indium aluminum gallium oxide In2AlGaO6 [R3] by PET-OMAD-S+D3(BJ) (machine-learned potential) -> unit cell volume (hexagonal axes) 321.5 Å³, number of formula units Z 3, volume per atom 10.72 Å³
Y3CoAl intermetallic [C2/m] by DFT-r2SCAN -> cell volume 496.6 Å³, number of atoms in the cell 20
InGa5N4 [P3m1] by DFT-r2SCAN -> unit cell volume 136.1 Å³, number of atoms in the cell 10
titanium bismuth antimonide Ti3Bi2Sb [Cmcm] by DFT-PBEsol -> unit cell volume (Z = 4) 500.8 Å³
sodium lithium oxide NaLiO2 [Cm] by SevenNet-0+D3(BJ) (machine-learned potential) -> unit-cell volume (8 atoms) 83.30 Å³, volume per atom 10.41 Å³
lanthanum titanium nitride La3Ti2N6 [I4/mmm] by DFT-r2SCAN -> cell volume V 320.1 Å³, number of atoms in the cell 22, volume per atom 14.55 Å³
zirconium niobium molybdenum nitride ZrNb2MoN4 [P2/m] by WC -> unit cell volume (8 atoms) 86.87 Å³
Ba2AuP [Fm-3m] by DFT-PBEsol -> unit cell volume 467.4 Å³, number of formula units Z 4
Ag5Sn intermetallic [R32] by DFT-r2SCAN -> unit cell volume (hexagonal axes, 18 atoms) 328.3 Å³
BaPdGa6 intermetallic [P4/mmm] by DFT-r2SCAN -> unit cell volume 161.8 Å³, number of formula units Z 1
WSbO5 [P21/c] by r2SCAN+rVV10 -> cell volume 695.0 Å³, number of atoms in the cell 56, volume per atom 12.41 Å³
NaLaHfPbO6 [F-43m] by SevenNet-0 (machine-learned potential) -> cell volume V (40 atoms) 581.2 Å³
C12H9BrCl3NO [P-1] by r2SCAN+rVV10 -> volume of the conventional unit cell (54 atoms) 672.3 Å³
lanthanum scandium silicide LaScSi [P4/nmm] by PET-OMAD-S (machine-learned potential) -> cell volume (6 atoms) 145.6 Å³
Pt7In3 intermetallic [C2/m] by DFT-r2SCAN -> volume of the unit cell 330.0 Å³, number of atoms in the cell 20
lanthanum scandium oxide La3ScO6 [Ia-3] by DFT-r2SCAN -> unit cell volume (Z = 8) 1331 Å³
MnFeNiGa [F-43m] by DFT-HSE06 (remark: doubtful) -> unit cell volume 210.2 Å³, number of atoms in the cell 16
cubic PZO by DFT-PBEsol -> unit-cell volume (5 atoms) 71.01 Å³, volume per atom 14.20 Å³
platinum silicide Pt2Si3 [P63/mmc] by PET-OMat-S (machine-learned potential) -> volume of the conventional unit cell 163.0 Å³, number of atoms in the cell 10, volume per atom 16.30 Å³
As4Se2S3 [C2/c] by r2SCAN+D4 -> unit cell volume 933.5 Å³, number of atoms in the cell 36, volume per atom 25.93 Å³
sodium vanadium cobalt phosphide NaVCoP2 [I-4m2] by MACE-MPA-0 (machine-learned potential) -> volume of the unit cell 150.0 Å³, number of formula units Z 2
AlGaAsSb [Pmm2] by DFT-r2SCAN -> volume of the unit cell 103.7 Å³, number of formula units Z 1
scandium indium nitride ScIn4N5 [I-4m2] by DFT-r2SCAN -> volume of the unit cell (20 atoms) 308.4 Å³
Li4NH (lithium nitride hydride) [R-3m] by DFT-r2SCAN -> conventional cell volume (hexagonal axes, Z = 6) 378.7 Å³